r2SCAN+rVV10 gives ZrH₂Cl₃ in P6₃/mmc a conventional cell volume (Z = 2) of 266.6 Å³.

WC gives ilmenite lithium niobate a conventional cell volume (hexagonal axes, 30 atoms) of 333.3 Å³.

r2SCAN meta-GGA gives NbLi₅O₄ in P2/c a conventional cell volume (Z = 2) of 174.0 Å³.

HSE06 hybrid DFT gives TaZr₂SiC₄ in P3m1 a conventional cell volume (8 atoms) of 113.6 Å³.